DFT results

Calculations on CuFePd2 (space group #139) with r2SCAN meta-GGA yield a net magnetic moment of 0.98 μB per atom.